Cs2SrBrCl3 (space group Immm) / r2SCAN+rVV10 / electron effective mass 0.45 m_e